C15 LaPt2 (space group Fd-3m) was studied in r²SCAN+rVV10, where its unit cell volume equals 472.3 Å³ and its number of atoms in the cell equals 24.

Mg2 P2 Sr1 (space group No. 164) was studied in HSE06, where its unit cell volume (Z = 1) equals 115.6 Å³ and its volume per atom equals 23.13 Å³.

Within r²SCAN, Bi1 Pd2 Sb1 (space group No. 187) is found to have a unit cell volume of 90.36 Å³ and a number of formula units Z of 1.

Within r²SCAN+rVV10, Cl3 Hg1 Tl1 (space group No. 221) is found to have a unit cell volume (Z = 1) of 141.7 Å³ and a volume per atom of 28.34 Å³.